Calculations on the (10-11) face of Na2CO3 (sodium carbonate) (P6_3/mmc) with band alignment in G0W0 (on r²SCAN's bands) (remark: about 1.2 eV less on a face of like energy; the crystal distorts in a learned potential) yield a G0W0 ionization potential of the most stable surface of 6.91 eV and a surface one-shot GW electron affinity at the most stable facet of -0.31 eV.
Calculations on the (001) face of LaBiO2I2 (Pmma) with band alignment in G0W0 (on r²SCAN's bands) yield a G0W0 ionization potential of the most stable surface of 7.81 eV and a surface G0W0 electron affinity of 3.69 eV.